Crystal & Symmetry & Method & Result \\
\hline
MgB2O4 & C2/c, No. 15 & r2SCAN meta-GGA & volume of the conventional unit cell 219.0 Å³; number of formula units Z 4 \\
Ti3As & Pm-3n, No. 223 & DFT (PBEsol) & volume of the conventional unit cell (Z = 2) 121.7 Å³; volume per atom 15.21 Å³ \\
Ba2CdO3 & C2/c & r2SCAN meta-GGA & volume of the conventional unit cell (Z = 8) 921.7 Å³; volume per atom 19.20 Å³ \\
GaAuMg & F-43m, No. 216 & r2SCAN meta-GGA & volume of the conventional unit cell (Z = 4) 237.8 Å³ \\
BiTlOSe & P4/mmm, No. 123 & SevenNet-l3i5 (machine-learned potential) & volume of the conventional unit cell (4 atoms) 94.47 Å³ \\
Al2CuTa & I4/mmm, No. 139 & PET-OMat-S (machine-learned potential) & volume of the conventional unit cell 123.8 Å³; number of formula units Z 2 \\
Al5Mo & Amm2, No. 38 & HSE06 hybrid DFT & volume of the conventional unit cell (12 atoms) 185.6 Å³; volume per atom 15.47 Å³ \\
Al4Pd2Li & Fd-3m, No. 227 & r2SCAN meta-GGA & volume of the conventional unit cell (Z = 16) 1724 Å³; volume per atom 15.39 Å³ \\
orthorhombic SnSe & Pnma, No. 62 & rev-vdW-DF2 & volume of the conventional unit cell 218.8 Å³; number of atoms in the cell 8; volume per atom 27.35 Å³ \\
TiZr2InN5 & Cmc2_1, No. 36 & r2SCAN meta-GGA & volume of the conventional unit cell (Z = 4) 423.4 Å³ \\
IrFe3Ta2 & P6_3/mmc, No. 194 & r2SCAN meta-GGA & volume of the conventional unit cell 169.2 Å³; number of atoms in the cell 12 \\
Bi3SbTe6 & Pm, No. 6 & PBE+D3(BJ) & volume of the conventional unit cell (Z = 1) 332.0 Å³; volume per atom 33.20 Å³ \\
RhTlK2Cl6 & R-3, No. 148 & r²SCAN+rVV10 & volume of the conventional unit cell (hexagonal axes) 829.5 Å³; number of formula units Z 3 \\
YBaSe2 & R3m, No. 160 & r²SCAN+rVV10 & volume of the conventional unit cell (hexagonal axes) 346.1 Å³; number of formula units Z 3 \\
Cr5C2 & C2/c & r2SCAN meta-GGA & volume of the conventional unit cell (Z = 4) 271.0 Å³ \\
AlGa2NAs2 & P3m1, No. 156 & PET-OMAD-S (machine-learned potential) & volume of the conventional unit cell (Z = 1) 112.6 Å³; volume per atom 18.77 Å³ \\
Zr2SnSrO6 & R3, No. 146 & SCAN & volume of the conventional unit cell (hexagonal axes, Z = 3) 469.6 Å³ \\
Ni4Re3 & I4/mmm, No. 139 & r2SCAN meta-GGA & volume of the conventional unit cell (14 atoms) 171.6 Å³; volume per atom 12.26 Å³ \\
SnPbMgS3 & P3m1, No. 156 & r2SCAN meta-GGA & volume of the conventional unit cell 137.9 Å³; number of formula units Z 1 \\
Cu7LiO4 & P2/m, No. 10 & MACE-MPA-0+D3(BJ) (machine-learned potential) & volume of the conventional unit cell 151.9 Å³; number of atoms in the cell 12; volume per atom 12.66 Å³ \\
YFeSi2O7 & C2 & PBE+U & volume of the conventional unit cell (Z = 2) 263.1 Å³ \\
LiAg3Pd3O8 & C2/m & r2SCAN meta-GGA & volume of the conventional unit cell (30 atoms) 390.9 Å³ \\
AlGaMo & Fdd2, No. 43 & HSE06 hybrid DFT & volume of the conventional unit cell 361.0 Å³; number of formula units Z 8 \\
antifluorite K2Te & - & DFT-LDA & volume of the conventional unit cell 492.6 Å³; number of atoms in the cell 12 \\
Ni3Zr3Sb4 & I-43d, No. 220 & r2SCAN meta-GGA & volume of the conventional unit cell 752.8 Å³; number of formula units Z 4 \\
TiSi3O8 & Cmmm, No. 65 & r2SCAN meta-GGA & volume of the conventional unit cell 202.3 Å³; number of formula units Z 2 \\
Au3Pt & Pmm2, No. 25 & HSE12s & volume of the conventional unit cell (4 atoms) 67.72 Å³; volume per atom 16.93 Å³ \\
YTb4N3 & R-3m, No. 166 & r2SCAN meta-GGA & volume of the conventional unit cell (hexagonal axes, 24 atoms) 471.1 Å³ \\
SnSi2GeO8 & P2, No. 3 & MACE-MPA-0 (machine-learned potential) & volume of the conventional unit cell 112.3 Å³; number of formula units Z 1 \\
HoAu3 & Pmmn & AM05 & volume of the conventional unit cell 150.7 Å³; number of atoms in the cell 8 \\
Tb3ThC2 & R-3m & optB86b-vdW & volume of the conventional unit cell (hexagonal axes, Z = 6) 825.8 Å³; volume per atom 22.94 Å³ \\
Au2Th & P6/mmm, No. 191 & r²SCAN+rVV10 & volume of the conventional unit cell 67.05 Å³; number of atoms in the cell 3 \\